Compound; Symmetry; Theory; Remark; Result
AlSbO3; R3m; r2SCAN+rVV10; -; unit cell volume (hexagonal axes, 15 atoms) 169.0 Å³
tetragonal Sc4Ti4Si3Ge; #107; PET-OMat-S (machine-learned potential); -; "unit-cell volume 438.9 Å³; number of formula units Z 2"
tripod kagome Gd3Mg2Sb3O14; -; r²SCAN; -; "conventional cell volume (hexagonal axes) 815.1 Å³; number of atoms in the cell 66"
orthorhombic Ir2RuPtSi8; #25; PET-OMat-S (machine-learned potential); -; "conventional cell volume 188.4 Å³; number of atoms in the cell 12; volume per atom 15.70 Å³"
tetragonal Ni3Co4Al; #123; PET-OMat-S (machine-learned potential); -; "cell volume 88.73 Å³; number of formula units Z 1"
tetragonal Sc2Ni2SnTe; #115; PBE; -; "cell volume 115.3 Å³; number of formula units Z 1"
V4AuAlB2; P-6m2; MACE-MPA-0 (machine-learned potential); -; "unit cell volume 103.2 Å³; number of formula units Z 1"
cubic perovskite BaMoO3; #221; LDA; -; "unit-cell volume (Z = 1) 63.56 Å³; volume per atom 12.71 Å³"
trigonal Mn3CoIr4; #164; r²SCAN; -; "unit cell volume 109.2 Å³; number of formula units Z 1; volume per atom 13.65 Å³"
Ga5As4Sb; R3m; PBEsol; -; "cell volume V (hexagonal axes) 714.6 Å³; number of atoms in the cell 30"
monoclinic ScTaIr2; #6; SG4; -; "unit cell volume 64.46 Å³; number of formula units Z 1"
tetragonal Sr2ZnN2; #139; LDA; -; "conventional cell volume 179.2 Å³; number of atoms in the cell 10"
tetragonal Tl2Bi3O4Br3; #123; r2SCAN+rVV10; -; "unit-cell volume (Z = 1) 265.3 Å³; volume per atom 22.11 Å³"
monoclinic AsS2; #12; vdW-DF; -; "cell volume V 607.6 Å³; number of formula units Z 8; volume per atom 25.32 Å³"
Mg2Hg4Se3S3; P1; HSE06; -; "unit-cell volume (12 atoms) 318.0 Å³; volume per atom 26.50 Å³"
monoclinic FeTaO2S2; #10; PBEsol; -; "unit-cell volume 87.03 Å³; number of formula units Z 1; volume per atom 14.50 Å³"
tetragonal SiGe; #91; PET-MAD-S 1.6 (machine-learned potential); -; "conventional cell volume 171.2 Å³; number of formula units Z 4; volume per atom 21.40 Å³"
hexagonal LuTcB4; #191; r²SCAN; -; "conventional cell volume (Z = 1) 58.02 Å³; volume per atom 9.670 Å³"
monoclinic CuScW2O8; #3; LDA; -; "unit cell volume 130.9 Å³; number of formula units Z 1"
trigonal Ga6P5Sb; #156; PBEsol; -; "conventional cell volume 256.6 Å³; number of formula units Z 1"
FeCo2Ga; Fm-3m; LDA; -; "cell volume V 173.0 Å³; number of atoms in the cell 16; volume per atom 10.81 Å³"
orthorhombic Ba; #63; LDA; -; unit-cell volume (4 atoms) 216.5 Å³
monoclinic HfTiSe4; #11; MACE-MPA-0 (machine-learned potential); -; "conventional cell volume 267.7 Å³; number of formula units Z 2"
triclinic NaSeO4; #2; optB88-vdW; doubtful: it relaxed to a cell whose proportions differ from the given one's by over 8%; "unit cell volume 168.8 Å³; number of atoms in the cell 12"